At the DFT (r2SCAN) level, Ti2VZn (P4/mmm) shows an E_above_hull of 23 meV per atom, a cohesive energy of 3.99 eV atom⁻¹, a DOS at EF of 0.64 per eV per atom, a bare Sommerfeld coefficient of 6.04 mJ/(mol K²) and a density of 5.60 g/cm3.
According to DFT (r2SCAN), Ca2Cu3ZnGa4 (P-4m2) has an E_above_hull of 33 meV per atom, a cohesive energy of 3.23 eV atom⁻¹, a DOS at EF of 0.39 per eV per atom, a bare Sommerfeld coefficient of 9.1 mJ/(mol K²) and a density of 5.78 g/cm3.
According to DFT (r2SCAN), Zr4As3P (R-3m) has an E_above_hull of 75 meV per atom, a cohesive energy of 5.69 eV atom⁻¹, a DOS at EF of 0.45 per eV per atom, a bare Sommerfeld coefficient of 8.48 mJ/(mol K²) and a density of 6.48 g/cm3.
According to DFT (r2SCAN), RhCu6Au2 (P6/mmm) has an E_above_hull of 84 meV per atom, a cohesive energy of 3.91 eV atom⁻¹, a DOS at EF of 0.39 per eV per atom, a bare Sommerfeld coefficient of 8.37 mJ/(mol K²), a density of 12.23 g/cm3 and a formation energy per atom including spin-orbit coupling of 0.037 eV atom⁻¹.
At the DFT (r2SCAN) level, Fe3Co (P2/m) shows an E_above_hull of 29 meV per atom, a cohesive energy of 4.78 eV atom⁻¹, a DOS at EF of 0.33 per eV per atom, a bare Sommerfeld coefficient of 3.08 mJ/(mol K²) and a density of 8.20 g/cm3.
At the DFT (r2SCAN) level, Mg3RhAu2In3 (P-62m) shows an E_above_hull of 10 meV per atom, a cohesive energy of 3.21 eV atom⁻¹, a DOS at EF of 0.29 per eV per atom, a bare Sommerfeld coefficient of 6.21 mJ/(mol K²), a density of 8.73 g/cm3 and a formation energy per atom including spin-orbit coupling of -0.482 eV atom⁻¹.
At the DFT (r2SCAN) level, Sc2Pd6B (R-3m) shows an E_above_hull of 0.0 meV per atom, a cohesive energy of 5.12 eV atom⁻¹, a DOS at EF of 0.35 per eV per atom, a bare Sommerfeld coefficient of 7.47 mJ/(mol K²) and a density of 9.11 g/cm3.
According to DFT (r2SCAN), HfZrMn4 (R3m) has an E_above_hull of 41 meV per atom, a cohesive energy of 4.30 eV atom⁻¹, a DOS at EF of 0.76 per eV per atom, a bare Sommerfeld coefficient of 10.68 mJ/(mol K²), a density of 8.41 g/cm3 and a formation energy per atom including spin-orbit coupling of -0.143 eV atom⁻¹.
At the r2SCAN+rVV10 level, Ba7BiS5 (Cmcm) shows an E_above_hull of 28 meV per atom, a cohesive energy of 4.67 eV atom⁻¹, a DOS at EF of 0.19 per eV per atom, a bare Sommerfeld coefficient of 5.9 mJ/(mol K²), a density of 4.74 g/cm3 and a formation energy per atom including spin-orbit coupling of -2.090 eV atom⁻¹.
According to DFT (r2SCAN), Sc4SbN2S (P-6m2) has an E_above_hull of 142 meV per atom, a cohesive energy of 5.66 eV atom⁻¹, a DOS at EF of 0.54 per eV per atom, a bare Sommerfeld coefficient of 10.16 mJ/(mol K²), a density of 4.81 g/cm3 and a formation energy per atom including spin-orbit coupling of -1.763 eV atom⁻¹.
According to DFT (r2SCAN), SrSn2 (P-3m1) has an E_above_hull of 12 meV per atom, a cohesive energy of 3.36 eV atom⁻¹, a DOS at EF of 0.09 per eV per atom, a bare Sommerfeld coefficient of 0.60 mJ/(mol K²), a density of 5.43 g/cm3 and a formation energy per atom including spin-orbit coupling of -0.593 eV atom⁻¹.
According to DFT (r2SCAN), GdBi4O8 (Cm) has an E_above_hull of 111 meV per atom, a cohesive energy of 4.38 eV atom⁻¹, a DOS at EF of 0.05 per eV per atom, a bare Sommerfeld coefficient of 1.6 mJ/(mol K²), a density of 8.75 g/cm3 and a formation energy per atom including spin-orbit coupling of -1.480 eV atom⁻¹.
According to DFT (r2SCAN), V3FePt12 (P4/mmm) has an E_above_hull of 0.0 meV per atom, a cohesive energy of 5.90 eV atom⁻¹, a DOS at EF of 0.93 per eV per atom, a bare Sommerfeld coefficient of 35.2 mJ/(mol K²), a density of 17.91 g/cm3 and a formation energy per atom including spin-orbit coupling of -0.453 eV atom⁻¹.
According to DFT (r2SCAN), Pt4Cu3Sb (I4/mmm) has an E_above_hull of 23 meV per atom, a cohesive energy of 4.84 eV atom⁻¹, a DOS at EF of 0.31 per eV per atom, a bare Sommerfeld coefficient of 5.84 mJ/(mol K²), a density of 15.64 g/cm3 and a formation energy per atom including spin-orbit coupling of -0.197 eV atom⁻¹.
According to r2SCAN+rVV10, Tl3Cu2PaS6 (C2/m) has an E_above_hull of 55 meV per atom, a cohesive energy of 4.12 eV atom⁻¹, a DOS at EF of 0.07 per eV per atom, a bare Sommerfeld coefficient of 1.9 mJ/(mol K²), a density of 6.81 g/cm3 and a formation energy per atom including spin-orbit coupling of -0.706 eV atom⁻¹.
According to DFT (r2SCAN), CrBAsO (Pmc21) has an E_above_hull of 591 meV per atom, a cohesive energy of 4.54 eV atom⁻¹, a DOS at EF of 0.13 per eV per atom, a bare Sommerfeld coefficient of 1.24 mJ/(mol K²) and a density of 5.29 g/cm3.
At the DFT (r2SCAN) level, La2Pd3AuSi4 (P-4m2) shows an E_above_hull of 14 meV per atom, a cohesive energy of 5.11 eV atom⁻¹, a DOS at EF of 0.40 per eV per atom, a bare Sommerfeld coefficient of 9.4 mJ/(mol K²), a density of 8.08 g/cm3 and a formation energy per atom including spin-orbit coupling of -0.890 eV atom⁻¹.
At the DFT (r2SCAN) level, MgZn8 (I4/mmm) shows an E_above_hull of 65 meV per atom, a cohesive energy of 1.49 eV atom⁻¹, a DOS at EF of 0.28 per eV per atom, a bare Sommerfeld coefficient of 5.94 mJ/(mol K²) and a density of 6.80 g/cm3.
At the DFT (r2SCAN) level, PrNi2Sn2 (I4/mmm) (remark: 4f levels left out) shows an E_above_hull of 45 meV per atom, a DOS at EF of 0.68 per eV per atom, a bare Sommerfeld coefficient of 8.00 mJ/(mol K²), a density of 8.07 g/cm3 and a formation energy per atom including spin-orbit coupling of -0.501 eV atom⁻¹.
At the DFT (r2SCAN) level, Ag5MgS4 (Immm) shows an E_above_hull of 78 meV per atom, a cohesive energy of 3.14 eV atom⁻¹, a DOS at EF of 0.38 per eV per atom, a bare Sommerfeld coefficient of 8.9 mJ/(mol K²) and a density of 5.94 g/cm3.
At the DFT (r2SCAN) level, Ag5ZnSb (P4/mmm) shows an E_above_hull of 118 meV per atom, a cohesive energy of 2.53 eV atom⁻¹, a DOS at EF of 0.36 per eV per atom, a bare Sommerfeld coefficient of 5.95 mJ/(mol K²), a density of 8.96 g/cm3 and a formation energy per atom including spin-orbit coupling of 0.090 eV atom⁻¹.
According to DFT (r2SCAN), Ba3Zn2In9 (Immm) has an E_above_hull of 80 meV per atom, a cohesive energy of 2.61 eV atom⁻¹, a DOS at EF of 0.42 per eV per atom, a bare Sommerfeld coefficient of 13.9 mJ/(mol K²) and a density of 6.58 g/cm3.
At the DFT (r2SCAN) level, Sr2PtAu (P21/m) shows an E_above_hull of 0.0 meV per atom, a cohesive energy of 4.05 eV atom⁻¹, a DOS at EF of 0.38 per eV per atom, a bare Sommerfeld coefficient of 3.60 mJ/(mol K²), a density of 8.48 g/cm3 and a formation energy per atom including spin-orbit coupling of -0.839 eV atom⁻¹.
According to DFT (r2SCAN), SrRh6Si3As (P-6m2) has an E_above_hull of 60 meV per atom, a cohesive energy of 5.48 eV atom⁻¹, a DOS at EF of 0.32 per eV per atom, a bare Sommerfeld coefficient of 8.4 mJ/(mol K²) and a density of 8.69 g/cm3.
At the DFT (r2SCAN) level, V2Pd8In (C2/m) shows an E_above_hull of 46 meV per atom, a cohesive energy of 4.38 eV atom⁻¹, a DOS at EF of 0.73 per eV per atom, a bare Sommerfeld coefficient of 19.0 mJ/(mol K²) and a density of 10.65 g/cm3.
According to DFT (r2SCAN), Ni4IrSn (C2/m) has an E_above_hull of 71 meV per atom, a cohesive energy of 4.86 eV atom⁻¹, a DOS at EF of 0.75 per eV per atom, a bare Sommerfeld coefficient of 10.56 mJ/(mol K²), a density of 12.03 g/cm3 and a formation energy per atom including spin-orbit coupling of -0.031 eV atom⁻¹.
According to DFT (r2SCAN), SrIn5Ga2 (Immm) has an E_above_hull of 83 meV per atom, a cohesive energy of 2.63 eV atom⁻¹, a DOS at EF of 0.34 per eV per atom, a bare Sommerfeld coefficient of 6.40 mJ/(mol K²) and a density of 6.35 g/cm3.
According to DFT (r2SCAN), Li4AgGe (Cmcm) has an E_above_hull of 31 meV per atom, a cohesive energy of 2.45 eV atom⁻¹, a DOS at EF of 0.30 per eV per atom, a bare Sommerfeld coefficient of 4.26 mJ/(mol K²) and a density of 3.86 g/cm3.
According to r2SCAN+rVV10, Ca5LaTe6 (C2/m) has an E_above_hull of 29 meV per atom, a cohesive energy of 4.41 eV atom⁻¹, a DOS at EF of 0.24 per eV per atom, a bare Sommerfeld coefficient of 7.0 mJ/(mol K²), a density of 4.76 g/cm3 and a formation energy per atom including spin-orbit coupling of -1.876 eV atom⁻¹.
According to DFT (r2SCAN), Mg8PtIn5 (I-4m2) has an E_above_hull of 64 meV per atom, a cohesive energy of 2.45 eV atom⁻¹, a DOS at EF of 0.33 per eV per atom, a bare Sommerfeld coefficient of 10.9 mJ/(mol K²), a density of 5.10 g/cm3 and a formation energy per atom including spin-orbit coupling of -0.210 eV atom⁻¹.
According to DFT (r2SCAN), V6NiRh (Pm-3) has an E_above_hull of 8 meV per atom, a cohesive energy of 5.03 eV atom⁻¹, a DOS at EF of 0.93 per eV per atom, a bare Sommerfeld coefficient of 17.60 mJ/(mol K²) and a density of 7.50 g/cm3.
At the DFT (r2SCAN) level, BaCa2Pt (Cmcm) shows an E_above_hull of 50 meV per atom, a cohesive energy of 3.55 eV atom⁻¹, a DOS at EF of 0.51 per eV per atom, a bare Sommerfeld coefficient of 4.84 mJ/(mol K²), a density of 4.84 g/cm3 and a formation energy per atom including spin-orbit coupling of -0.558 eV atom⁻¹.